Formula & Symmetry & Case & Functional & Remark & Result \\
\hline
TiPt2S2Se4 & P3m1 & - & optB88-vdW & - & V/N 21.5 Å³/atom \\
ZnGa5O8 & I-4m2 & neutral H interstitial, 28-atom cell & DFT-LDA & - & electronic DOS in a window of about ±0.4 eV centered on the Fermi energy 0.049 states/eV per atom \\
LiCaCoH$_6$ (lithium calcium cobalt hydride) & F-43m & - & r2SCAN meta-GGA & - & lattice parameter along the a axis 6.750 Å; ρ 2.418 g/cc; mean nearest-neighbour (NN) spacing 1.718 Å \\
BaTa2F11 & Ibam & - & r2SCAN meta-GGA & - & calculated band gap 0.00 eV \\
RbMgScTe$_3$ (rubidium magnesium scandium telluride) & P2$_1$/m & - & r²SCAN+rVV10 & - & principal EFG component V$_{zz}$ at the Rb site -1.07 ×10²¹ V/m²; EFG asymmetry parameter η at the Rb site 0.09; size of the Rb NMR quadrupolar coupling C$_Q$ 3.44 MHz; max. NQR freq. (Rb) 1.72 MHz; principal EFG component V$_{zz}$ at the Mg site -0.69 ×10²¹ V/m²; EFG asymmetry parameter η at the Mg site 0.57 \\
CdNaPSe$_4$ & I-4 & - & MACE-MPA-0 (machine-learned potential) & doubtful: it relaxed to a cell whose proportions differ from the given one's by over 8%; without LO-TO splitting & highest phonon wavenumber at q = 0 (without LO–TO splitting) 360 cm⁻¹ \\
Co$_4$B$_6$O$_{13}$ & I-43m & - & r²SCAN+U & - & principal EFG component V$_{zz}$ at the Co site 3.30 ×10²¹ V/m²; EFG asymmetry parameter η at the Co site 0.13; size of the Co NMR quadrupolar coupling C$_Q$ 33.6 MHz; max. NQR freq. (Co) 7.18 MHz; principal EFG component V$_{zz}$ at the B site -0.137 ×10²¹ V/m²; EFG asymmetry parameter η at the B site 0.00 \\
LaCo$_8$Si$_5$ (lanthanum cobalt silicide) & I4/mcm & - & r2SCAN meta-GGA & - & net magnetic moment μ 0.65 Bohr magnetons per atom \\
VHfS$_3$Te & P3m1 & +3% biaxial strain in the (0001) plane & r2SCAN meta-GGA & - & electronic DOS in a window of about ±0.2 eV centered on the Fermi energy 0.371 states/eV per atom; spin polarization ratio near the Fermi energy 80.94 %; largest local spin magnetic moment μ$_{spin}$ 1.551 μ_B \\
Ir$_4$O (iridium oxide) & Pm-3m & - & r2SCAN meta-GGA & - & V/N 13.6 Å³/atom \\
Ir-Zn-Al-Ga compound Ir$_6$Zn$_3$AlGa$_2$ & Immm & - & optB88-vdW & - & electronic DOS in a window of about ±0.4 eV centered on the Fermi energy 0.291 states/eV per atom \\
Bi$_3$NaGe$_2$As$_6$O$_{24}$ & P-3 & temperature: 300 & HSE06 hybrid DFT & - & HSE06 lattice thermal conductivity κ$_{lat}$ in the c direction at room temperature from the phonon Boltzmann equation 1.09 W/(m K) \\
InHfTaO$_6$ (indium hafnium tantalum oxide) & P4$_2$nm & - & DD-r²SCANH with spin-orbit coupling & - & calculated band gap 5.37 eV \\
Ni-Rh-Ir compound NiRh$_2$Ir & Pmmm & - & r2SCAN meta-GGA & - & Ni 3d projected DOS at the Fermi level (states/eV per Ni atom) 1.09; Rh 4d projected DOS at the Fermi level (states/eV per Rh atom) 1.04; Ir 5d projected DOS at the Fermi level (states/eV per Ir atom) 0.99 \\
YVMnSi$_2$ (yttrium vanadium manganese silicide) & I-4m2 & - & r2SCAN meta-GGA & - & logarithmic derivative of the magnetic moment with respect to volume 1.65; inverse volume compressibility 99.7 GPa \\
Cd$_2$OS & Cm & electrons & HSE06+SOC & - & maximum PF/τ at room temperature 1.6 ×10¹⁰ W/(m K² s); maximum PF/τ at 600 K 4.3 ×10¹⁰ W/(m K² s); maximum PF/τ at 900 K 7.8 ×10¹⁰ W/(m K² s) \\
C$_{14}$H$_8$N$_2$O$_2$ & P2$_1$/c & - & r²SCAN+rVV10 & - & electron density-of-states effective mass 7.1 m_e; CB effective density of states at room temperature 4.7e+20 cm^-3; energy difference between the first and second conduction bands 0.00 eV; hole effective mass 8.4 m_e; density-of-states mass m$_d$* for holes 8.6 m_e; effective density of states in the valence band at room temperature 6.3e+20 cm^-3 \\
Heusler AlMnIr$_2$ & - & - & r2SCAN meta-GGA & - & net magnetic moment μ 0.00 Bohr magnetons per atom \\
Ac$_2$CoMnO$_6$ (actinium cobalt manganese oxide) & Fm-3m & - & r²SCAN+U & - & effective density of states in the valence band at room temperature 1.2e+20 cm^-3; energy offset ΔE to the next same-spin valence band 0.00 eV; magnitude of the VBM offset between spin channels 0.17 eV \\
ordered Ba$_{0.25}$Sr$_{0.75}$F$_2$ & Pm-3m & barium-on-strontium antisite (Ba$_\text{Sr}$) & r²SCAN with HSE06 band edges & - & ε(0/1-) − E$_v$ 8.52 eV; E$_c$ − ε(0/1-) 0.10 eV \\
NaCa$_2$Cl$_5$ (sodium calcium chloride) & Cmcm & - & r²SCAN+rVV10 shifted to the HSE06 gap & - & index of refraction for a-polarized light (589 nm) 1.60; RI at 589 nm (along b) 1.61; c-axis refractive index at 589 nm 1.61 \\
Au-Sn compound AuSn & P2$_1$/m & - & r2SCAN meta-GGA & - & percentage change in lattice constant a for a volume change of 1% 0.08; axial strain ε$_b$ (%) at a volume strain of 1% 0.64; per cent change in c-axis length for a unit-cell volume change of 1 per cent 0.19 \\
antifluorite Na$_2$S & - & oxygen substitutional on sulfur (O$_\text{S}$) & r²SCAN with HSE06 band edges & - & ε(1+/0) − E$_v$ 0.83 eV; E$_c$ − ε(1+/0) 2.70 eV \\
Zr$_5$TaC$_6$ (zirconium tantalum carbide) & C2/m & neutral carbon monovacancy (V$_\text{C}$), C-rich & r2SCAN meta-GGA & - & formation energy E$_f$ 1.12 eV \\
amorphous Si53B25Sr22 oxynitride with 42% N & - & - & r²SCAN+rVV10 & a learned potential made the glass & optical dielectric constant 2.98; total static dielectric constant 7.79 \\
Si$_{1-x}$Ge$_x$ (x = 0.4375)/Si$_{1-x}$Ge$_x$ (x = 0.96875) heterostructure, strained to Si$_{0.25}$Ge$_{0.75}$ (001) & - & - & HSE06+SOC & - & conduction band offset E$_c$(Si$_{0.03125}$Ge$_{0.96875}$) − E$_c$(Si$_{0.5625}$Ge$_{0.4375}$) 0.357 eV; valence band offset E$_v$(Si$_{0.5625}$Ge$_{0.4375}$) − E$_v$(Si$_{0.03125}$Ge$_{0.96875}$) -0.416 eV; calculated energy gap of Si$_{0.5625}$Ge$_{0.4375}$ 0.798 eV; calculated energy gap of Si$_{0.03125}$Ge$_{0.96875}$ 0.739 eV \\
Rh-Cu-In compound Rh$_2$CuIn & P4/mmm & - & r2SCAN meta-GGA & - & imaginary part of the dielectric constant due to interband transitions at 3 eV 12; imaginary part of the dielectric constant due to interband transitions at 5 eV 5.0 \\
ordered Cd$_{0.875}$Zn$_{0.125}$Te & F-43m & tellurium-on-cadmium antisite (Te$_\text{Cd}$), site 4a at 0 0 0 & HSE06 hybrid DFT & further charges may be stable & ε(2+/1+) − E$_v$ 0.22 eV; E$_c$ − ε(2+/1+) 1.39 eV; ε(1+/0) − E$_v$ 0.53 eV; E$_c$ − ε(1+/0) 1.07 eV \\
HfTaVO$_6$ (hafnium tantalum vanadium oxide) & P4$_2$nm & at 600 K & r²SCAN+U & - & lattice contribution to the thermal conductivity along a within one grain of size 100 nm 3.7 W/(m K); b-axis κ$_{ph}$ within one 100 nm crystallite 3.7 W/(m K); phonon thermal conductivity in the c direction inside one 100 nm grain 3.1 W/(m K) \\
C$_{12}$H$_{10}$Cl$_2$HgN$_2$O$_4$ & P-1 & holes & r²SCAN+SOC & - & Seebeck coefficient α for a doping density of 1e+18/cm³ at 600 K 687 uV/K; Seebeck coefficient α for a doping density of 1e+19/cm³ at 600 K 488 uV/K; Seebeck coefficient α for a doping density of 1e+20/cm³ at 600 K 289 uV/K; Seebeck coefficient α for a doping density of 1e+21/cm³ at 600 K 98 uV/K \\
layered hexagonal MoMgN$_2$ & - & molybdenum-on-magnesium antisite (Mo$_\text{Mg}$), in the growth that favours it most & r²SCAN with HSE06 band edges & further charges may be stable & defect formation energy at mid-gap 2.18 eV \\
Sr3Ca2Pb3 & P63/mcm & - & r2SCAN meta-GGA & - & ρ 5.43 g/cc; E$_{hull}$ (compound itself excluded from the hull) 84 meV atom⁻¹; cohesion energy 2.92 eV atom⁻¹; N(E$_F$) 0.59 per eV per atom \\